Simulation summary

According to r²SCAN, Hf2ZrSn (space group P4/mmm) has a volume-normalized absorption cross section of a small nanosphere in water (400–700 nm) of 16 μm²/μm³ and a volume-normalized absorption cross section of a small nanosphere in water (700–1350 nm) of 4.4 μm²/μm³.

At the r²SCAN level, VRhPtZn (space group P4mm) shows a volume-normalized absorption cross section of a small nanosphere in water (400–700 nm) of 11 μm²/μm³ and a volume-normalized absorption cross section of a small nanosphere in water (700–1350 nm) of 3.5 μm²/μm³.

According to r²SCAN, YSc2Rh4Zn (space group R-3m) has a volume-normalized absorption cross section of a small nanosphere in water (400–700 nm) of 19 μm²/μm³ and a volume-normalized absorption cross section of a small nanosphere in water (700–1350 nm) of 5.3 μm²/μm³.

According to r²SCAN, PaCu4Si3 (space group P4/mmm) has a volume-normalized absorption cross section of a small nanosphere in water (400–700 nm) of 17 μm²/μm³ and a volume-normalized absorption cross section of a small nanosphere in water (700–1350 nm) of 4.6 μm²/μm³.

According to r²SCAN, YCo2As2 (space group P4/nmm) has a volume-normalized absorption cross section of a small nanosphere in water (400–700 nm) of 16 μm²/μm³ and a volume-normalized absorption cross section of a small nanosphere in water (700–1350 nm) of 7.5 μm²/μm³.

According to r²SCAN, Ti4InGeC2 (space group P-6m2) has a volume-normalized absorption cross section of a small nanosphere in water (400–700 nm) of 14 μm²/μm³ and a volume-normalized absorption cross section of a small nanosphere in water (700–1350 nm) of 5.1 μm²/μm³.

At the r²SCAN level, Ca3Mg (space group P4/mmm) shows a volume-normalized absorption cross section of a small nanosphere in water (400–700 nm) of 58 μm²/μm³ and a volume-normalized absorption cross section of a small nanosphere in water (700–1350 nm) of 5.1 μm²/μm³.

According to r²SCAN, Sc2Os5B4 (space group Pbam) has a volume-normalized absorption cross section of a small nanosphere in water (400–700 nm) of 5.7 μm²/μm³ and a volume-normalized absorption cross section of a small nanosphere in water (700–1350 nm) of 1.8 μm²/μm³.

According to r²SCAN, HfTaSb (space group I4/mmm) has a volume-normalized absorption cross section of a small nanosphere in water (400–700 nm) of 14 μm²/μm³ and a volume-normalized absorption cross section of a small nanosphere in water (700–1350 nm) of 5.2 μm²/μm³.

At the r²SCAN level, HfZr2Pd4P4 (space group Pm) shows a volume-normalized absorption cross section of a small nanosphere in water (400–700 nm) of 12 μm²/μm³ and a volume-normalized absorption cross section of a small nanosphere in water (700–1350 nm) of 3.6 μm²/μm³.

At the r²SCAN level, La2Pd4ZnSn3 (space group P-4m2) shows a volume-normalized absorption cross section of a small nanosphere in water (400–700 nm) of 25 μm²/μm³ and a volume-normalized absorption cross section of a small nanosphere in water (700–1350 nm) of 7.5 μm²/μm³.

According to r²SCAN, Y4ZnS3 (space group I4/mmm) has a volume-normalized absorption cross section of a small nanosphere in water (400–700 nm) of 26 μm²/μm³ and a volume-normalized absorption cross section of a small nanosphere in water (700–1350 nm) of 9.0 μm²/μm³.

At the r²SCAN level, Fe3Pt4Ag (space group P4/mmm) shows a volume-normalized absorption cross section of a small nanosphere in water (400–700 nm) of 13 μm²/μm³ and a volume-normalized absorption cross section of a small nanosphere in water (700–1350 nm) of 5.0 μm²/μm³.

At the r²SCAN level, Sc4RuIr2 (space group R-3m) shows a volume-normalized absorption cross section of a small nanosphere in water (400–700 nm) of 16 μm²/μm³ and a volume-normalized absorption cross section of a small nanosphere in water (700–1350 nm) of 5.5 μm²/μm³.

According to r²SCAN, Ba3Ga2Sn7 (space group P2/m) has a volume-normalized absorption cross section of a small nanosphere in water (400–700 nm) of 15 μm²/μm³ and a volume-normalized absorption cross section of a small nanosphere in water (700–1350 nm) of 4.5 μm²/μm³.

At the r²SCAN level, LaMgZnGa2 (space group I-4m2) shows a volume-normalized absorption cross section of a small nanosphere in water (400–700 nm) of 14 μm²/μm³ and a volume-normalized absorption cross section of a small nanosphere in water (700–1350 nm) of 5.1 μm²/μm³.

At the r²SCAN level, Sr2PtAuAl4 (space group Amm2) shows a volume-normalized absorption cross section of a small nanosphere in water (400–700 nm) of 23 μm²/μm³ and a volume-normalized absorption cross section of a small nanosphere in water (700–1350 nm) of 7.3 μm²/μm³.

According to r²SCAN, RhGe2 (space group C2/m) has a volume-normalized absorption cross section of a small nanosphere in water (400–700 nm) of 10 μm²/μm³ and a volume-normalized absorption cross section of a small nanosphere in water (700–1350 nm) of 4.4 μm²/μm³.

According to r²SCAN, Ag3Sn (space group Fm-3m) has a volume-normalized absorption cross section of a small nanosphere in water (400–700 nm) of 12 μm²/μm³ and a volume-normalized absorption cross section of a small nanosphere in water (700–1350 nm) of 5.7 μm²/μm³.

According to r²SCAN, Zr3Rh (space group Cmcm) has a volume-normalized absorption cross section of a small nanosphere in water (400–700 nm) of 13 μm²/μm³ and a volume-normalized absorption cross section of a small nanosphere in water (700–1350 nm) of 3.9 μm²/μm³.

According to r²SCAN, Y2FeSi (space group Amm2) has a volume-normalized absorption cross section of a small nanosphere in water (400–700 nm) of 19 μm²/μm³ and a volume-normalized absorption cross section of a small nanosphere in water (700–1350 nm) of 6.2 μm²/μm³.

According to r²SCAN, La6Ru2Zn (space group C2/m) has a volume-normalized absorption cross section of a small nanosphere in water (400–700 nm) of 14 μm²/μm³ and a volume-normalized absorption cross section of a small nanosphere in water (700–1350 nm) of 4.5 μm²/μm³.

According to r²SCAN, BaPtSnSi2 (space group I4mm) has a volume-normalized absorption cross section of a small nanosphere in water (400–700 nm) of 14 μm²/μm³ and a volume-normalized absorption cross section of a small nanosphere in water (700–1350 nm) of 6.3 μm²/μm³.

According to r²SCAN, Hf2Cu2Sn (space group Cmmm) has a volume-normalized absorption cross section of a small nanosphere in water (400–700 nm) of 14 μm²/μm³ and a volume-normalized absorption cross section of a small nanosphere in water (700–1350 nm) of 5.6 μm²/μm³.

According to r²SCAN, NbV4Mo3 (space group Pmmm) has a volume-normalized absorption cross section of a small nanosphere in water (400–700 nm) of 10 μm²/μm³ and a volume-normalized absorption cross section of a small nanosphere in water (700–1350 nm) of 4.2 μm²/μm³.

According to r²SCAN, ZrNi15Si4 (space group P4/mmm) has a volume-normalized absorption cross section of a small nanosphere in water (400–700 nm) of 15 μm²/μm³ and a volume-normalized absorption cross section of a small nanosphere in water (700–1350 nm) of 2.6 μm²/μm³.

According to r²SCAN, Ti6Ga5Al (space group C2/m) has a volume-normalized absorption cross section of a small nanosphere in water (400–700 nm) of 15 μm²/μm³ and a volume-normalized absorption cross section of a small nanosphere in water (700–1350 nm) of 6.6 μm²/μm³.

According to r²SCAN, Au2Ga2Al (space group P6_3/mmc) has a volume-normalized absorption cross section of a small nanosphere in water (400–700 nm) of 11 μm²/μm³ and a volume-normalized absorption cross section of a small nanosphere in water (700–1350 nm) of 4.5 μm²/μm³.

According to r2SCAN+rVV10, Y4AgTe2Se (space group P2/m) has a volume-normalized absorption cross section of a small nanosphere in water (400–700 nm) of 22 μm²/μm³ and a volume-normalized absorption cross section of a small nanosphere in water (700–1350 nm) of 11 μm²/μm³.

According to r²SCAN, CuAg8 (space group C2/m) has a volume-normalized absorption cross section of a small nanosphere in water (400–700 nm) of 50 μm²/μm³ and a volume-normalized absorption cross section of a small nanosphere in water (700–1350 nm) of 0.40 μm²/μm³.

At the r²SCAN level, In2Ga (space group C2/m) shows a volume-normalized absorption cross section of a small nanosphere in water (400–700 nm) of 4.2 μm²/μm³ and a volume-normalized absorption cross section of a small nanosphere in water (700–1350 nm) of 1.1 μm²/μm³.

According to r²SCAN, KBaPb4 (space group F-43m) has a volume-normalized absorption cross section of a small nanosphere in water (400–700 nm) of 40 μm²/μm³ and a volume-normalized absorption cross section of a small nanosphere in water (700–1350 nm) of 2.5 μm²/μm³.